Task: estimate the HSE06 result for RbTi4O8 [Cm].
Answer: maximum magnitude of the atomic-sphere moment μ(Ti) 0.62 Bohr magnetons

Task: estimate the r2SCAN result for TiIrGa5 [P4/mmm].
Answer: principal component of the electric field gradient at the titanium site -2.08 ×10²¹ V/m², ηQ(Ti) 0.00, Ti NQCC (absolute value) 12.4 MHz and highest-frequency Ti NQR line 2.67 MHz

Task: estimate the r2SCAN with spin–orbit coupling result for mobile electrons in LaSi3N5 [P2_12_12_1].
Answer: thermoelectric power at 300 K and a carrier density of 1e+18 cm⁻³ -673 uV/K, thermoelectric power at 300 K and a carrier density of 1e+19 cm⁻³ -475 uV/K, thermoelectric power at 300 K and a carrier density of 1e+20 cm⁻³ -280 uV/K and thermoelectric power at 300 K and a carrier density of 1e+21 cm⁻³ -109 uV/K

Task: estimate the r2SCAN+rVV10 result for MgAl2Te4 [R-3m].
Answer: volumetric mass density 4.53 g cm⁻³, energy relative to competing phases 31 meV per atom and crystal binding energy relative to isolated atoms 3.42 eV per atom

Task: estimate the r2SCAN result for La3Rh4Sn2 [C2/m].
Answer: mean Bader atomic volume of lanthanum 22.3 Å³, mean Bader atomic volume of rhodium 22.8 Å³ and mean Bader atomic volume of tin 23.6 Å³

Task: estimate the SevenNet-l3i5 (machine-learned potential) result for Na4Cu2I5Cl [C2/m].
Answer: frequency of the lowest Γ-point optical mode (negative values denote imaginary frequencies) -43.84 1/cm

Q: What does r2SCAN+rVV10 with HSE06 band edges give for P6322 BaAl2O4(0001) on P63/mmc BN(0001)?
A: The band offset VBM(BaAl2O4) − VBM(BN) is -1.04 eV and the band offset CBM(BaAl2O4) − CBM(BN) is -0.93 eV.

Task: estimate the r2SCAN+rVV10 result for In2Se2S [I4_1md].
Answer: vibrational free energy at 50 K 26 meV per atom, vibrational free energy at 100 K 19 meV per atom, vibrational free energy at 200 K -7 meV per atom, vibrational free energy at 298 K -43 meV per atom, vibrational free energy at 600 K -199 meV per atom and vibrational free energy at 1000 K -465 meV per atom

Task: estimate the r2SCAN result for Ti2RhN [R-3m].
Answer: electronic DOS at the Fermi energy 0.86 per eV per atom

Task: estimate the HSE06 result for RbNaYF5 [C2/c].
Answer: computed Eg (direct) 8.41 eV and bandgap calculated with spin–orbit coupling (SOC) 8.40 eV

Q: What does r2SCAN give for Pt2AlCrO8 [Immm]?
A: The reflectivity for light of wavelength 450 nm is 24 %, the reflectivity for light of wavelength 550 nm is 21 %, the reflectivity for light of wavelength 633 nm is 21 % and the reflectivity for light of wavelength 650 nm is 20 %.

Task: estimate the WC result for Mg3Zn3S5Se [P1].
Answer: mh* (harmonic average over directions) 0.514 m₀

Task: estimate the r2SCAN result for Li2YO6I [R-3] (at 8 GPa).
Answer: frequency of the lowest Γ-point optical mode (negative values denote imaginary frequencies) 168.6 1/cm, relative permittivity εr (electronic contribution, averaged over directions) 3.410, long-wavelength index of refraction (isotropic average) 1.847 and birefringence (ne − no) 0.026

Q: What does LDA give for LaRh2NiB [P4/mmm]?
A: The ΔEf is -0.60 eV per atom.

Q: What does PBEsol give for Ta2NbW5 [P-4m2]?
A: The C33 is 451.8 GPa, the C44 is 104.5 GPa, the Voigt-Reuss-Hill Poisson ratio ν_VRH is 0.319, the longitudinal acoustic velocity (polycrystalline average) is 4.941 km/s, the transverse elastic wave velocity in the polycrystal is 2.547 km/s and the Debye temperature from elastic constants is 335.2 K.

Q: What does r2SCAN+U give for NpTa3O10 [Fddd]?
A: The magnetic moment per atom is 0.14 μ_B/atom.

Q: What does r2SCAN give for La4Co3C5 [C2/m]?
A: The La 5d PDOS at EF (states/eV/La atom) is 0.55, the La 4f PDOS at EF (states/eV/La atom) is 0.069, the Co 3d PDOS at EF (states/eV/Co atom) is 0.68 and the C 2p PDOS at EF (states/eV/C atom) is 0.16.

Q: What does r2SCAN give for CuFeVO5 [C2/c]?
A: The ΔEf is -1.79 eV per atom.

In experiments on SiO2 (amorphous, fused silica), the refractive index is 1.55 (at 200 nm). In experiments on SiO2 (quartz, P3121), the size of the birefringence is 0.00918 (single crystal, at 550 nm).
Q: What does r2SCAN give for pyrite-type SiO2 [Pa-3] (gap: own, wavelength: 193, thickness: 500)?
A: The computed offset of the absorption edge above Eg is 0.01 eV, the computed EP at the smallest direct gap is 6.68 eV, the n at 193 nm is 1.93 and the Δn at 193 nm is 0.000.

Task: estimate the r2SCAN result for CaMg2Ti2O7 [Imm2].
Answer: V/N 11.0 A^3/atom

Task: estimate the r2SCAN+rVV10 result for orthorhombic Na2S5(001) on top of orthorhombic Ba2ZnBi2(010).
Answer: W_sep 0.662 J/m², d_min (film–substrate) 2.67 Å and interface dipole 0.303 eV

Task: estimate the r2SCAN with HSE06 band edges result for Fe substituting for Ga (Fe_Ga) in GaN.
Answer: N_unpaired (q = +2) 3, N_unpaired (q = +1) 4, N_unpaired (q = 0) 5 and N_unpaired (q = -1) 4

Q: What does r2SCAN+rVV10 give for trigonal HfS2(0001) on top of hexagonal WSe2(0001)?
A: The W_sep is 0.271 J/m², the d_min (film–substrate) is 3.53 Å and the interface dipole is 0.0642 eV.

Q: What does r2SCAN give for NaMgP [P4/nmm]?
A: The Mg–P nearest-neighbor distance is 2.62 Å and the Na–P nearest-neighbor distance is 2.92 Å.

Q: What does r2SCAN give for half-Heusler TiIrAs?
A: The ΔEf is -0.97 eV per atom.

Q: What does r2SCAN give for Lu(CH3ON)2(HCO2)3 [C2]?
A: The electron Fröhlich parameter αe is 13.1, the Fröhlich electron-phonon coupling parameter for holes is 8.20 and the mean longitudinal optical phonon energy is 45 meV.

Q: What does r2SCAN give for the (010) surface plane of LaCuMgFeO6 [Pc] (2 O termination above MgO, from the bulk band edges)?
A: The CBM depth below vacuum is 5.92 eV.

Task: estimate the r2SCAN+U result for Fe2NbV3(PO4)6 [P1].
Answer: P–O nearest-neighbor distance 1.49 Å, Nb–O nearest-neighbor distance 1.91 Å, V–O nearest-neighbor distance 1.92 Å and Fe–O nearest-neighbor distance 2.09 Å

Task: estimate the HSE06 with spin–orbit coupling result for hole carriers in Ge2SeS [P2_1/m].
Answer: thermoelectric power at 900 K and a carrier density of 1e+18 cm⁻³ 707 uV/K, thermoelectric power at 900 K and a carrier density of 1e+19 cm⁻³ 510 uV/K, thermoelectric power at 900 K and a carrier density of 1e+20 cm⁻³ 314 uV/K and thermoelectric power at 900 K and a carrier density of 1e+21 cm⁻³ 132 uV/K

Q: What does MACE-MPA-0 (machine-learned potential) give for Zr2Fe2In [P4/mbm]?
A: The C44 is 65.47 GPa, the Voigt-Reuss-Hill Poisson ratio ν_VRH is 0.276, the longitudinal acoustic velocity (polycrystalline average) is 4.455 km/s, the transverse elastic wave velocity in the polycrystal is 2.478 km/s and the Debye temperature from elastic constants is 316.9 K.

Q: What does PBEsol give for Mg2Sc2Au4B [I4/mmm]?
A: The frequency of the lowest Γ-point optical mode (negative values denote imaginary frequencies) is -26.29 1/cm.

Task: estimate the PBEsol result for Rh7Zn5B3 [Pmma].
Answer: plasma frequency 3.8 eV, ⟨v_F²⟩^(1/2) 0.47 ×10⁶ m/s, Fermi-level density of states g(EF) summed over spin 0.30 per eV per atom, electron-phonon coupling strength 0.21, transport e-ph coupling strength (λtr) 0.21 and energy below which phonons contribute 50% of the transport coupling constant λtr 17 meV